First-principles data

Within DFT-r2SCAN, NbPd9Zn2 [P4/mmm, No. 123] is found to have a ρ × λ (worst axis) of 22.0 ×10⁻¹⁶ Ω m².